First-principles data

| Crystal | Space group | Functional | Remark | Total magnetic moment [μB/formula unit] |
|---|---|---|---|---|
| Au5Fe3 | P2/m | DFT (LDA) | not the ground state | 0.00 |
| MgMn6O12 | Cc | r2SCAN+U | - | 0.00 |
| ScRe3N6 | Cm | DFT-r2SCAN | - | 0.00 |
| SrMn2As2 | P-3m1 | PBEsol+SOC | not the ground state | 4.63 |
| Al3GaSc | Cmmm | DFT-r2SCAN | - | 0.00 |
| Tm5SiS5 | C2/m | DFT-r2SCAN | 4f moments left out | 0.00 |
| hexagonal vanadium diboride | - | HSE06+D3 | - | 0.07 |
| Fe2MoV3 | Cmmm | DFT-r2SCAN | - | 1.39 |
| CuZrF6 | I4/mmm | DFT-r2SCAN | - | 1.00 |
| Ni4Mn2Ba3As6 | I4/mmm | DFT-r2SCAN | - | 0.00 |
| TiCeGe | P4/nmm | DFT-r2SCAN | - | 2.54 |
| AgFe3Mn4O12 | Im-3 | PBE+U | another spin order may be lower | 1.0 |